Simulation summary

We ran hybrid DFT (HSE06) on the Sc vacancy in trigonal In2Sc4O9 in P-3c1, no. 165 (Wyckoff position 4d (1/3, 2/3, 0.31)) (remark: further charges may be stable) and found that its E(−3/−1) - E_VBM is 1.66 eV and its E_CBM - E(−3/−1) is 3.76 eV.
We ran DD-RSH-CAM on Ga on Ge's site in 4H-Ge in P63/mmc (site 4f at 1/3 2/3 0.16) and found that its E(−1/0) - E_VBM is 0.02 eV and its E_CBM - E(−1/0) is 0.49 eV. When Ge (Fd-3m) is measured, the defect level above the valence band is 0.011 eV (for Ga, shallow acceptor). When Ge (diamond, Fd-3m) is measured, the defect level above the valence band is 0.0108 eV (for Ga, acceptor, substitutional).
We ran r²SCAN with HSE06 band edges on interstitial O in β-La2WO6 in P212121 (remark: further charges may be stable) and found that its E(0/+2) - E_VBM is 1.27 eV, its E_CBM - E(0/+2) is 3.48 eV, its E(−2/0) - E_VBM is 2.38 eV and its E_CBM - E(−2/0) is 2.37 eV.
We ran hybrid DFT (HSE06) on an interstitial Li atom in magnesium oxide and found that its E(0/+1) - E_VBM is 6.49 eV and its E_CBM - E(0/+1) is 0.05 eV.
We ran r²SCAN with HSE06 band edges on the S vacancy in monoclinic CdCu2SiSeS3 in Cm, no. 8 (Wyckoff position 2a (0.89, 0, 0.74)) and found that its E(0/+2) - E_VBM is 0.40 eV, its E_CBM - E(0/+2) is 1.69 eV, its E(−1/0) - E_VBM is 2.03 eV and its E_CBM - E(−1/0) is 0.06 eV.
We ran hybrid DFT (HSE06) on Ni on Zn's site in CuZn2AlS4 in I-42m and found that its E(−1/0) - E_VBM is 1.79 eV and its E_CBM - E(−1/0) is 1.29 eV.
When a C atom occupying a P lattice site in orthorhombic Au2BaP4 in Fddd, no. 70 is calculated with r²SCAN with HSE06 band edges, the E(0/+1) - E_VBM is 0.17 eV, the E_CBM - E(0/+1) is 0.51 eV, the E(−1/0) - E_VBM is 0.58 eV and the E_CBM - E(−1/0) is 0.11 eV.
When a native Te interstitial in monoclinic In2Te2Se in Cc, no. 9 is calculated with r²SCAN+rVV10 with HSE06 band edges, the E(+1/+2) - E_VBM is 0.30 eV, the E_CBM - E(+1/+2) is 1.39 eV, the E(0/+1) - E_VBM is 0.73 eV and the E_CBM - E(0/+1) is 0.96 eV.
We ran r²SCAN with HSE06 band edges on a native O interstitial in monoclinic Mg2Ge3O8 in C2/m, no. 12 and found that its E(0/+2) - E_VBM is 1.12 eV, its E_CBM - E(0/+2) is 4.19 eV, its E(−1/0) - E_VBM is 4.01 eV, its E_CBM - E(−1/0) is 1.30 eV, its E(−2/−1) - E_VBM is 4.69 eV and its E_CBM - E(−2/−1) is 0.62 eV.
We ran hybrid DFT (HSE06) on a Mg atom occupying a Nd lattice site in double perovskite TaNdSr2O6 (remark: 4f levels left out) and found that its E(−1/+1) - E_VBM is 0.91 eV and its E_CBM - E(−1/+1) is 4.36 eV.
We ran hybrid DFT (HSE06) on a complex of the Zn vacancy and the Zn vacancy in zinc selenide (remark: v_Zn–v_Zn can rearrange into a lower defect) and found that its E(−3/−2) - E_VBM is 1.54 eV, its E_CBM - E(−3/−2) is 0.87 eV, its E(−4/−3) - E_VBM is 2.25 eV and its E_CBM - E(−4/−3) is 0.16 eV.
When N on O's site in Mg2GeO4 in Fd-3m is calculated with hybrid DFT (HSE06), the E(0/+1) - E_VBM is 1.63 eV, the E_CBM - E(0/+1) is 3.59 eV, the E(−1/0) - E_VBM is 3.06 eV and the E_CBM - E(−1/0) is 2.16 eV.
When a La atom occupying a Ba lattice site in melilite-type ZnBa2Ge2O7 is calculated with DD-RSH-CAM, the E(−1/+1) - E_VBM is 6.25 eV and the E_CBM - E(−1/+1) is 0.99 eV.
When a F atom occupying a Te lattice site in tetragonal AgLaOTe in P4/nmm, no. 129 is calculated with hybrid DFT (HSE06) (remark: further charges may be stable), the E(0/+1) - E_VBM is 0.94 eV, the E_CBM - E(0/+1) is 1.46 eV, the E(−1/0) - E_VBM is 0.99 eV, the E_CBM - E(−1/0) is 1.41 eV, the E(−3/−1) - E_VBM is 2.09 eV and the E_CBM - E(−3/−1) is 0.31 eV.
When a F atom occupying an O lattice site in double perovskite PtMgLa2O6 (on the 4e position, fractional coordinates 0.34, 0.21, 0.04) is calculated with hybrid DFT (HSE06), the E(0/+1) - E_VBM is 2.00 eV, the E_CBM - E(0/+1) is 1.90 eV, the E(−1/0) - E_VBM is 2.54 eV and the E_CBM - E(−1/0) is 1.36 eV.
We ran r²SCAN with HSE06 band edges on the O vacancy in orthorhombic Nb2CaO4 in Pbcm, no. 57 (4d position, fractional coordinates 0.49, 0.64, 0.25) and found that its E(−1/0) - E_VBM is 1.41 eV, its E_CBM - E(−1/0) is 0.68 eV, its E(−2/−1) - E_VBM is 1.95 eV and its E_CBM - E(−2/−1) is 0.13 eV.
We ran r²SCAN with HSE06 band edges on Ag vacancy in Ag2SeF6 in P42/mnm (remark: further charges may be stable; By its imaginary polar vibration the perfect crystal would distort at 0 K, and these numbers are for the undistorted form; Its formation energy is below zero at every Fermi level, so either the crystal takes up this defect in bulk, or a competing phase that would limit it isn't listed) and found that its E(−1/0) - E_VBM is 2.13 eV and its E_CBM - E(−1/0) is 2.04 eV.
We ran r²SCAN with HSE06 band edges on Si vacancy in CaAlSiO4F in C2/c and found that its E(+1/+2) - E_VBM is 1.89 eV, its E_CBM - E(+1/+2) is 5.38 eV, its E(0/+1) - E_VBM is 2.47 eV and its E_CBM - E(0/+1) is 4.79 eV.
We ran hybrid DFT (HSE06) on the Ca vacancy in orthorhombic calcium orthostannate in Pbam, no. 55 (remark: further charges may be stable) and found that its E(+1/+2) - E_VBM is 0.84 eV, its E_CBM - E(+1/+2) is 3.69 eV, its E(−2/+1) - E_VBM is 1.20 eV and its E_CBM - E(−2/+1) is 3.33 eV.
When a Se atom occupying an As lattice site in monoclinic Al2Sr3As4 in C2/c, no. 15 (crystallographic site 8f, atomic coordinates (0.16, 0.08, 0.57)) is calculated with r²SCAN+rVV10 with HSE06 band edges, the E(0/+1) - E_VBM is 1.74 eV and the E_CBM - E(0/+1) is 0.04 eV.
When an I atom occupying a Se lattice site in orthorhombic Ge4Se9 in Pca2_1, no. 29 (Wyckoff position 4a (0.15, 0.3, 0.09)) is calculated with r²SCAN+rVV10 with HSE06 band edges, the E(0/+1) - E_VBM is 1.18 eV, the E_CBM - E(0/+1) is 1.10 eV, the E(−1/0) - E_VBM is 1.32 eV and the E_CBM - E(−1/0) is 0.95 eV.
When a native Zr interstitial in triclinic ZrHf7O16 in P1, no. 1 is calculated with hybrid DFT (HSE06) (remark: further charges may be stable), the E(+3/+4) - E_VBM is 3.73 eV, the E_CBM - E(+3/+4) is 2.18 eV, the E(+2/+3) - E_VBM is 3.83 eV, the E_CBM - E(+2/+3) is 2.07 eV, the E(+1/+2) - E_VBM is 3.83 eV and the E_CBM - E(+1/+2) is 2.07 eV.
We ran hybrid DFT (HSE06) on a native Sc interstitial in rhombohedral Sc6TeO12 in R-3, no. 148 and found that its E(+1/+3) - E_VBM is 3.40 eV and its E_CBM - E(+1/+3) is 2.00 eV.
We ran r²SCAN+rVV10 with HSE06 band edges on a Sb atom occupying a Te lattice site in monoclinic VScTe2O8 in P2_1/c, no. 14 (on the 4e position, fractional coordinates 0.21, 0.66, 0.07) and found that its E(−1/+1) - E_VBM is 1.50 eV and its E_CBM - E(−1/+1) is 2.49 eV.
We ran DD-RSH-CAM on antisite S on the Zn sublattice in trigonal zinc sulfide in P3m1, no. 156 (1b site (1/3, 2/3, 0.13)) and found that its E(+1/+2) - E_VBM is 0.44 eV, its E_CBM - E(+1/+2) is 3.66 eV, its E(0/+1) - E_VBM is 1.12 eV, its E_CBM - E(0/+1) is 2.97 eV, its E(−1/0) - E_VBM is 2.47 eV and its E_CBM - E(−1/0) is 1.63 eV.
We ran r²SCAN with HSE06 band edges on F vacancy in CaBiO(CO3)F in Pcca (remark: The perfect crystal gains by a distortion that a defect or a carrier set off in another calculation, so it is probably unstable at 0 K, and these numbers are for the undistorted form) and found that its E(0/+1) - E_VBM is 4.04 eV and its E_CBM - E(0/+1) is 0.00 eV.
We ran r²SCAN with HSE06 band edges on F on O's site in BaSi4O9 in P-6c2 (site 6k at 0.4 0.26 0.25) and found that its E(−1/+1) - E_VBM is 3.91 eV and its E_CBM - E(−1/+1) is 2.28 eV.
We ran r²SCAN+rVV10 with HSE06 band edges on a F atom occupying a Se lattice site in tetragonal ZnHgSe2 in I-42d, no. 122 (remark: further charges may be stable) and found that its E(−1/+1) - E_VBM is 0.91 eV and its E_CBM - E(−1/+1) is 0.09 eV.
We ran r²SCAN with HSE06 band edges on the Li vacancy in cubic lithium oxide in Fm-3m, no. 225 (remark: further charges may be stable) and found that its E(−1/0) - E_VBM is 1.60 eV and its E_CBM - E(−1/0) is 5.05 eV.
When a P atom occupying a N lattice site in monoclinic yttrium carbodiimide in C2/m, no. 12 (4i site at (0.01, 0, 0.24)) is calculated with r²SCAN with HSE06 band edges (remark: further charges may be stable), the E(+2/+4) - E_VBM is 0.19 eV, the E_CBM - E(+2/+4) is 3.38 eV, the E(0/+1) - E_VBM is 1.16 eV and the E_CBM - E(0/+1) is 2.41 eV.
We ran DD-RSH-CAM on an interstitial H atom in β-magnesium molybdate and found that its E(0/+1) - E_VBM is 4.41 eV, its E_CBM - E(0/+1) is 2.78 eV, its E(−1/0) - E_VBM is 7.01 eV and its E_CBM - E(−1/0) is 0.18 eV.
When a complex of a Nb atom occupying a Hf lattice site and a S atom occupying an O lattice site in m-hafnium oxide is calculated with DFT (r2SCAN) (remark: Nb_Hf–S_O(+7) may not be converged; a level of Nb_Hf–S_O may be missing), the E(+5/+7) - E_VBM is -0.11 eV.